Computed values

We ran GW (G0W0@r2SCAN) on a neutral Hf vacancy (site 2 of 2) in Hf2TiGeO8 in P2 (36-atom cell) and found that its calculated largest spacing between adjacent energy levels near the Fermi level is 2.136 eV and its calculated energy separation between the highest filled and lowest empty states is 2.136 eV. When TaPtCuZn in F-43m is calculated with r2SCAN meta-GGA, the Drude plasma frequency is 2.03 eV, the √⟨v_F²⟩ is 2.83 ×10⁵ m/s and the ρ0 × λ is 37.0 ×10⁻¹⁶ Ω m². When K2SnGeBr6 in R3 is calculated with r2SCAN+rVV10 shifted to the HSE06 gap, the calculated blueshift of the absorption onset from the bandgap is 0.03 eV, the E_onset (direct absorption, α = 10/μm) is 2.83 eV, the direct absorption coefficient at 589 nm is 0.00 per μm and the ideal solar cell efficiency for a 0.5 μm thick absorber with direct absorption only is 18.4 %. We ran r2SCAN with HSE06 band edges on a vacancy on the Ge sublattice in ZnGa2GeN4 in I-42m (remark: further charges may be stable) and found that its (4+/3+) thermodynamic transition level above the valence band edge is 0.45 eV, its (4+/3+) thermodynamic transition level below the conduction band edge is 2.54 eV, its (3+/2+) thermodynamic transition level above the valence band edge is 0.62 eV, its (3+/2+) thermodynamic transition level below the conduction band edge is 2.37 eV, its (2+/1+) thermodynamic transition level above the valence band edge is 1.12 eV and its (2+/1+) thermodynamic transition level below the conduction band edge is 1.87 eV. When NiAs-type PdTe (uniaxially strained by -2.25% along [0001]) is calculated with DFT (PBEsol), the frequency of the lowest Γ-point optical mode (negative values denote imaginary frequencies) is 67.92 cm⁻¹. When K3Al2As3 in P21/m is calculated with r2SCAN+rVV10 and r2SCAN, the electron polaron coupling constant α is 1.08, the e⁻ polaron binding energy is 24 meV, the polaronic electron mass is 0.35 mₑ, the Fröhlich α (holes) is 2.14, the binding energy of the hole polaron is 49 meV and the hole effective mass including the polaron correction is 1.7 mₑ. When Sr2AlVO5 in Ima2 is calculated with r2SCAN+U, the shear modulus of elasticity is 71.0 GPa, the tensile modulus is 181 GPa, the Poisson's ratio is 0.28, the density is 4.70 g/cm3, the inverse volume compressibility is 133 GPa and the universal anisotropy is 0.15. We ran r2SCAN+rVV10 on a (011)-oriented surface of Tl3PS4 in Pnma (S termination above Tl) and found that its calculated surface electronic gap is 2.20 eV.